Calculations on CaScS2 in R-3m, #166 with DFT (r2SCAN) yield a spectral width of the transparent region above the lowest plasmon frequency of 0.00 eV, a spectral bandwidth of optical hyperbolicity of 0.17 eV, a C* value in CIELAB colour space of 27, a L* of 41, a redness (a*) of 24 and a b* (yellowness/blueness) of 12.
Calculations on K3Ca2Y3Se8 in Pm, #6 with r²SCAN+rVV10 yield a relative mass loss Δm/m_0 for the first Se removal step of 43.2 %.
Calculations on B2NSb in P-6m2, #187 with MACE-MPA-0 (machine-learned potential) (remark: doubtful: it includes the strain energy of another functional's geometry) yield a formation energy of 1.67 eV atom⁻¹.
Calculations on LiMg2AlF8 in Cmm2, #35 with G₀W₀@r²SCAN, before the exciton yield a calculated G₀W₀ quasiparticle gap (excitonic effects neglected) of 12.19 eV.
With r²SCAN+rVV10, we obtain for SbSI in C2/m, #12 a calculated VBM–CBM gap of 1.60 eV. When SbSI (phase not stated) is measured, the band gap is 1.84 eV (indirect, microrods).
With r²SCAN+rVV10, we obtain for CoPt3Sn2Se12 in P2 a mass per unit volume of 7.40 g/cc, an E_hull (compound itself excluded from the hull) of 32 meV per atom, a cohesive energy of the solid of 3.90 eV atom⁻¹ and a Fermi-level density of states of 0.30 per eV per atom.
With DFT-PBE, we obtain for Sr2SO in P4/mmm, #123 (remark: doubtful: the cell and its end members may not have kept one structure) a mixing enthalpy with respect to Fm-3m SrO and Fm-3m SrS of 223.5 meV per atom.
With r²SCAN+rVV10, we obtain for EuCl9 in R-3 a volume of 28.4 Å³/atom.
With r²SCAN+rVV10, we obtain for Cu2SiS3 in Imm2 a total magnetic moment per atom of 0.00 μB/atom.
Calculations on Ti7Rh9 in C2/m with DFT (r2SCAN) yield a mass per unit volume of 8.96 g/cc, a cohesive energy of the solid of 5.92 eV atom⁻¹ and a Fermi-level density of states of 0.60 per eV per atom.
With DFT-PBEsol, we obtain for GaAl2N3 in I-4m2 a G_H of 114.3 GPa, a polycrystalline Young's modulus (Hill) of 287.5 GPa, a C11 of 390.5 GPa, a C12 of 49.37 GPa and a C13 of 155.5 GPa.
Calculations on CsPbCl3 in R-3c, #167 with hybrid DFT (HSE06) yield a calculated E_g (direct) of 2.92 eV.